First-principles data

## orthorhombic RbTe in Pbam
DFT-r2SCAN results
minimum optical phonon frequency ω_min at the Γ point (imaginary modes negative): 26.49 cm⁻¹
average linear CTE at 300 K: 38.78 ×10⁻⁶ K⁻¹
heat-capacity-weighted average of the mode Grüneisen parameters at 300 K: 1.635
molar heat capacity at constant pressure and 300 K: 52.12 J/(mol K)
298.15 K entropy: 108.12 J/(mol K)

## orthorhombic WMnRhIr in Pmmm
DFT-r2SCAN results
energy above hull (E_hull): 138 meV atom⁻¹
cohesive energy per atom: 6.16 eV/atom
DOS at the Fermi level: 0.85 per eV per atom
unrenormalized Sommerfeld coefficient γ0: 7.96 mJ/(mol K²)
density ρ: 15.8 g/cm^3
formation energy E_f calculated with spin–orbit coupling (SOC): -0.220 eV/atom

## W2CoAg4Cu in P4/mmm, on the lattice of W2CoPt4Cu
PBEsol+DMFT results
electronic specific heat coefficient: 77.264 mJ/(mol K²)

## hexagonal PrAgPb in P63mc
DFT-r2SCAN results
remark: 4f levels left out
energy above hull (E_hull): 0.0 meV atom⁻¹
DOS at the Fermi level: 0.13 per eV per atom
unrenormalized Sommerfeld coefficient γ0: 0.93 mJ/(mol K²)
density ρ: 9.44 g/cm^3
formation energy E_f calculated with spin–orbit coupling (SOC): -0.581 eV/atom

## orthorhombic NbAlB in Cmcm
DFT-r2SCAN results
energy above hull (E_hull): 84 meV atom⁻¹
cohesive energy per atom: 5.99 eV/atom
DOS at the Fermi level: 0.38 per eV per atom
unrenormalized Sommerfeld coefficient γ0: 2.70 mJ/(mol K²)
density ρ: 5.73 g/cm^3

## monoclinic SrS4O13 in C2/c
DFT-r2SCAN results
constant-volume heat capacity at 50 K: 72 J/(mol K)
constant-volume heat capacity at 100 K: 140 J/(mol K)
constant-volume heat capacity at 200 K: 229 J/(mol K)
constant-volume heat capacity at 298 K: 286 J/(mol K)
constant-volume heat capacity at 600 K: 378 J/(mol K)
constant-volume heat capacity at 1000 K: 418 J/(mol K)

## Na3B7O12 in F-43c
a learned potential, harmonic, on a structure that the potential relaxed and DFT didn't results
edge ratio ν_high/ν_low of the lowest-lying vibrational band gap predicted by an ML potential (1 for a gapless spectrum): 1.04
zero-point vibrational energy (ZPVE) from a machine-learning interatomic potential: 118.4 meV atom⁻¹
vibrational entropy at 298 K by a learned potential: 275 J/(mol K)

## tetragonal MnNi14Ge in P4/mmm
DFT-r2SCAN results
energy above hull (E_hull): 31 meV atom⁻¹
cohesive energy per atom: 4.60 eV/atom
DOS at the Fermi level: 1.16 per eV per atom
unrenormalized Sommerfeld coefficient γ0: 43.7 mJ/(mol K²)
density ρ: 9.09 g/cm^3